{"formula": "Bi₂OSe₂", "sg": "P4/nmm, no. 129", "xc": "r2SCAN+D4, harmonic", "ω_upper/ω_lower of the lowest phonon gap (r2SCAN, 1 if none)": 1.07, "zero-point energy (r2SCAN) [meV/atom]": 26.9, "vibrational contribution to the entropy at 298 K using the r²SCAN functional [J/(mol K)]": 205.0}
{"formula": "Rh₃Pt₄PbO₈", "sg": "R3̄m, no. 166", "xc": "r2SCAN, harmonic", "ω_upper/ω_lower of the lowest phonon gap (r2SCAN, 1 if none)": 1.05, "zero-point energy (r2SCAN) [meV/atom]": 63.4, "vibrational contribution to the entropy at 298 K using the r²SCAN functional [J/(mol K)]": 382}
{"formula": "HfZr3C2", "sg": "R-3m", "xc": "r2SCAN, harmonic", "ω_upper/ω_lower of the lowest phonon gap (r2SCAN, 1 if none)": 1.97, "zero-point energy (r2SCAN) [meV/atom]": 55.8, "vibrational contribution to the entropy at 298 K using the r²SCAN functional [J/(mol K)]": 140.4}
{"formula": "SnHg₂Ag₃CsAs₄Te₂Se₁₀", "sg": "C2, no. 5", "case": "element: Cs", "xc": "r2SCAN+rVV10, harmonic", "ω_upper/ω_lower of the lowest phonon gap (r2SCAN, 1 if none)": 1.12, "zero-point energy (r2SCAN) [meV/atom]": 22.0, "vibrational contribution to the entropy at 298 K using the r²SCAN functional [J/(mol K)]": 1051, "centroid of the Cs-projected phonon DOS calculated with r2SCAN [cm-1]": 36, "⟨F⟩_Cs (r²SCAN) [N/m]": 12, "RMS displacement of Cs along one axis at 0 K (r2SCAN) [Å]": 0.0631}
{"formula": "Sc₂CaTe₄", "sg": "P2/m, no. 10", "xc": "r2SCAN+rVV10, harmonic", "ω_upper/ω_lower of the lowest phonon gap (r2SCAN, 1 if none)": 1, "zero-point energy (r2SCAN) [meV/atom]": 24.5, "vibrational contribution to the entropy at 298 K using the r²SCAN functional [J/(mol K)]": 277.2}
{"formula": "PbBaTeO₆", "sg": "P312, no. 149", "xc": "r2SCAN, harmonic", "ω_upper/ω_lower of the lowest phonon gap (r2SCAN, 1 if none)": 1.11, "zero-point energy (r2SCAN) [meV/atom]": 62.4, "vibrational contribution to the entropy at 298 K using the r²SCAN functional [J/(mol K)]": 207.9}
{"formula": "AlAg₆Li₂", "sg": "P4₂/mnm, no. 136", "xc": "r2SCAN, harmonic", "ω_upper/ω_lower of the lowest phonon gap (r2SCAN, 1 if none)": 1.36, "zero-point energy (r2SCAN) [meV/atom]": 30.0, "vibrational contribution to the entropy at 298 K using the r²SCAN functional [J/(mol K)]": 331.2}
{"formula": "VLaO₄", "sg": "I4₁/a, no. 88", "xc": "r2SCAN, harmonic", "ω_upper/ω_lower of the lowest phonon gap (r2SCAN, 1 if none)": 1.04, "zero-point energy (r2SCAN) [meV/atom]": 67.9, "vibrational contribution to the entropy at 298 K using the r²SCAN functional [J/(mol K)]": 125.4}
{"formula": "B2 RbF", "lab value": "RbF (rock-salt, Fm-3m): standard entropy = 75.3 J/(mol K) (298 K)", "xc": "r2SCAN, harmonic", "ω_upper/ω_lower of the lowest phonon gap (r2SCAN, 1 if none)": 1, "zero-point energy (r2SCAN) [meV/atom]": 24.0, "vibrational contribution to the entropy at 298 K using the r²SCAN functional [J/(mol K)]": 80.2}
{"formula": "Ag₂SiS₃", "sg": "P2₁/c, no. 14", "case": "element: Ag", "xc": "r2SCAN, harmonic", "ω_upper/ω_lower of the lowest phonon gap (r2SCAN, 1 if none)": 1.06, "zero-point energy (r2SCAN) [meV/atom]": 39.2, "vibrational contribution to the entropy at 298 K using the r²SCAN functional [J/(mol K)]": 213.6, "centroid of the Ag-projected phonon DOS calculated with r2SCAN [cm-1]": 65, "⟨F⟩_Ag (r²SCAN) [N/m]": 41, "RMS displacement of Ag along one axis at 0 K (r2SCAN) [Å]": 0.0574}
{"formula": "Cs2Ca6Au2PbSb3", "sg": "P4mm", "case": "element: Cs", "xc": "r2SCAN+rVV10, harmonic", "ω_upper/ω_lower of the lowest phonon gap (r2SCAN, 1 if none)": 1.1, "zero-point energy (r2SCAN) [meV/atom]": 19.5, "vibrational contribution to the entropy at 298 K using the r²SCAN functional [J/(mol K)]": 665, "centroid of the Cs-projected phonon DOS calculated with r2SCAN [cm-1]": 50, "⟨F⟩_Cs (r²SCAN) [N/m]": 21, "RMS displacement of Cs along one axis at 0 K (r2SCAN) [Å]": 0.0523}
{"formula": "AlLa₃O", "sg": "Pm3̄m, no. 221", "xc": "r2SCAN+rVV10, harmonic", "ω_upper/ω_lower of the lowest phonon gap (r2SCAN, 1 if none)": 1.66, "zero-point energy (r2SCAN) [meV/atom]": 30.1, "vibrational contribution to the entropy at 298 K using the r²SCAN functional [J/(mol K)]": 184.0}
{"formula": "SnCaAs", "sg": "P4/nmm, no. 129", "xc": "r2SCAN+rVV10, harmonic", "ω_upper/ω_lower of the lowest phonon gap (r2SCAN, 1 if none)": 1.06, "zero-point energy (r2SCAN) [meV/atom]": 24.8, "vibrational contribution to the entropy at 298 K using the r²SCAN functional [J/(mol K)]": 118.5}
{"formula": "Be15In2Ge15N32", "sg": "P1", "xc": "r2SCAN, harmonic", "ω_upper/ω_lower of the lowest phonon gap (r2SCAN, 1 if none)": 1.23, "zero-point energy (r2SCAN) [meV/atom]": 97.3, "vibrational contribution to the entropy at 298 K using the r²SCAN functional [J/(mol K)]": 710}
{"formula": "Ti₃HfN₄", "sg": "Pm3̄m, no. 221", "xc": "r2SCAN, harmonic", "ω_upper/ω_lower of the lowest phonon gap (r2SCAN, 1 if none)": 1.55, "zero-point energy (r2SCAN) [meV/atom]": 67.6, "vibrational contribution to the entropy at 298 K using the r²SCAN functional [J/(mol K)]": 142.4}
{"formula": "Ba2NbF8", "sg": "Pnma", "xc": "harmonic phonons (r2SCAN, with PBEsol+U's Born charges)", "ω_upper/ω_lower of the lowest phonon gap (r2SCAN, 1 if none)": 1.04, "zero-point energy (r2SCAN) [meV/atom]": 47.0, "vibrational contribution to the entropy at 298 K using the r²SCAN functional [J/(mol K)]": 288, "harmonic phonon specific heat Cph at 298 K using the r2SCAN functional [J/(mol K)]": 238}
{"formula": "Ga₂Zn₃Cu₄", "sg": "R3̄m, no. 166", "xc": "r2SCAN, harmonic", "ω_upper/ω_lower of the lowest phonon gap (r2SCAN, 1 if none)": 1, "zero-point energy (r2SCAN) [meV/atom]": 27.4, "vibrational contribution to the entropy at 298 K using the r²SCAN functional [J/(mol K)]": 329.4}
{"formula": "BiAgMg", "sg": "F4̄3m, no. 216", "xc": "r2SCAN+rVV10, harmonic", "ω_upper/ω_lower of the lowest phonon gap (r2SCAN, 1 if none)": 1.23, "zero-point energy (r2SCAN) [meV/atom]": 21.2, "vibrational contribution to the entropy at 298 K using the r²SCAN functional [J/(mol K)]": 131.1}
{"formula": "HgAs₂S₄", "sg": "C2, no. 5", "xc": "r2SCAN+rVV10, harmonic", "remark": "relaxed again to a volume 9% smaller than its try's", "ω_upper/ω_lower of the lowest phonon gap (r2SCAN, 1 if none)": 1.2, "zero-point energy (r2SCAN) [meV/atom]": 35.3, "vibrational contribution to the entropy at 298 K using the r²SCAN functional [J/(mol K)]": 247.1}
{"formula": "NiMgLi₃O₂F₃", "sg": "P4/nmm, no. 129", "xc": "harmonic phonons (r2SCAN, with PBEsol+U's Born charges)", "ω_upper/ω_lower of the lowest phonon gap (r2SCAN, 1 if none)": 1, "zero-point energy (r2SCAN) [meV/atom]": 62.7, "vibrational contribution to the entropy at 298 K using the r²SCAN functional [J/(mol K)]": 175, "harmonic phonon specific heat Cph at 298 K using the r2SCAN functional [J/(mol K)]": 198, "harmonic vibrational heat capacity per unit volume at 298 K calculated with r2SCAN [MJ/(m³·K)]": 3.84}
{"formula": "SnLa₂CaO₆", "sg": "R3̄, no. 148", "xc": "r2SCAN, harmonic", "ω_upper/ω_lower of the lowest phonon gap (r2SCAN, 1 if none)": 1.03, "zero-point energy (r2SCAN) [meV/atom]": 55.3, "vibrational contribution to the entropy at 298 K using the r²SCAN functional [J/(mol K)]": 240}
{"formula": "Cu2Hg2SnSe5", "sg": "C2", "xc": "r2SCAN+rVV10, harmonic", "ω_upper/ω_lower of the lowest phonon gap (r2SCAN, 1 if none)": 1.09, "zero-point energy (r2SCAN) [meV/atom]": 23.1, "vibrational contribution to the entropy at 298 K using the r²SCAN functional [J/(mol K)]": 437}
{"formula": "CaLa2Bi2", "sg": "P4/mbm", "xc": "r2SCAN, harmonic", "ω_upper/ω_lower of the lowest phonon gap (r2SCAN, 1 if none)": 1.21, "zero-point energy (r2SCAN) [meV/atom]": 17.8, "vibrational contribution to the entropy at 298 K using the r²SCAN functional [J/(mol K)]": 232.0}
{"formula": "FeNbB₃", "sg": "Cmcm, no. 63", "xc": "r2SCAN, harmonic", "ω_upper/ω_lower of the lowest phonon gap (r2SCAN, 1 if none)": 1.28, "zero-point energy (r2SCAN) [meV/atom]": 84.6, "vibrational contribution to the entropy at 298 K using the r²SCAN functional [J/(mol K)]": 68.5}
{"formula": "pyrochlore Y₂Ge₂O₇", "sg": "Fd3̄m, no. 227", "xc": "r2SCAN, harmonic", "ω_upper/ω_lower of the lowest phonon gap (r2SCAN, 1 if none)": 1, "zero-point energy (r2SCAN) [meV/atom]": 72.1, "vibrational contribution to the entropy at 298 K using the r²SCAN functional [J/(mol K)]": 184}
{"formula": "ZnSc₃O", "sg": "Pm3̄m, no. 221", "xc": "r2SCAN, harmonic", "ω_upper/ω_lower of the lowest phonon gap (r2SCAN, 1 if none)": 1.15, "zero-point energy (r2SCAN) [meV/atom]": 45.0, "vibrational contribution to the entropy at 298 K using the r²SCAN functional [J/(mol K)]": 131.5}
{"formula": "Ruddlesden–Popper Ti₃Sr₄O₁₀", "xc": "r2SCAN, harmonic", "ω_upper/ω_lower of the lowest phonon gap (r2SCAN, 1 if none)": 1.07, "zero-point energy (r2SCAN) [meV/atom]": 57.6, "vibrational contribution to the entropy at 298 K using the r²SCAN functional [J/(mol K)]": 381}
{"formula": "IrFeMg", "sg": "Cmcm, no. 63", "xc": "r2SCAN, harmonic", "ω_upper/ω_lower of the lowest phonon gap (r2SCAN, 1 if none)": 1, "zero-point energy (r2SCAN) [meV/atom]": 34.8, "vibrational contribution to the entropy at 298 K using the r²SCAN functional [J/(mol K)]": 91.8}
{"formula": "Zr₂YN₃", "sg": "I4/mmm, no. 139", "xc": "r2SCAN, harmonic", "ω_upper/ω_lower of the lowest phonon gap (r2SCAN, 1 if none)": 1.05, "zero-point energy (r2SCAN) [meV/atom]": 59.1, "vibrational contribution to the entropy at 298 K using the r²SCAN functional [J/(mol K)]": 120.0}
{"formula": "Nb₂CuO₆", "sg": "I222, no. 23", "xc": "harmonic phonons (r2SCAN, with PBEsol+U's Born charges)", "ω_upper/ω_lower of the lowest phonon gap (r2SCAN, 1 if none)": 1.02, "zero-point energy (r2SCAN) [meV/atom]": 68.1, "vibrational contribution to the entropy at 298 K using the r²SCAN functional [J/(mol K)]": 167.4, "harmonic phonon specific heat Cph at 298 K using the r2SCAN functional [J/(mol K)]": 171.0}
{"formula": "RhSm₂Ca₅", "sg": "R3̄m, no. 166", "xc": "r2SCAN+rVV10, harmonic", "ω_upper/ω_lower of the lowest phonon gap (r2SCAN, 1 if none)": 1, "zero-point energy (r2SCAN) [meV/atom]": 19.8, "vibrational contribution to the entropy at 298 K using the r²SCAN functional [J/(mol K)]": 351.2}
{"formula": "Mn₂Ca₂As₂O", "sg": "C2/m, no. 12", "xc": "harmonic phonons (r2SCAN, with PBEsol+U's Born charges)", "ω_upper/ω_lower of the lowest phonon gap (r2SCAN, 1 if none)": 1.88, "zero-point energy (r2SCAN) [meV/atom]": 34.1, "vibrational contribution to the entropy at 298 K using the r²SCAN functional [J/(mol K)]": 227.5, "harmonic phonon specific heat Cph at 298 K using the r2SCAN functional [J/(mol K)]": 161.7}